Simulation summary

r2SCAN gives B1 niobium monoxide a total spin moment of 0.00 μB/formula unit.
r2SCAN gives BaNb3O6 [P6322] a total spin moment of 0.00 μB per formula unit.
r2SCAN gives Fe3GaAl2 [P63/mmc] a magnetic moment per formula unit of 0.00 μB.
r2SCAN predicts that CsPtGa2 [R-3m] has a magnetic moment of 0.00 μB per formula unit.
r2SCAN predicts that CaIr3B2 [P6/mmm] has a net magnetic moment of 0.00 μB per formula unit.
r2SCAN gives Ni2Pd2Pt [I4/mmm] a net magnetic moment of 2.94 μB per formula unit.
r2SCAN predicts that Sr4CoWO8 [Cmmm] (remark: another spin order may be lower) has a total spin moment of 3.00 μB per formula unit.
HLE17 gives FeCd3Se4 [P-42m] a total magnetization of 0.00 μB per formula unit.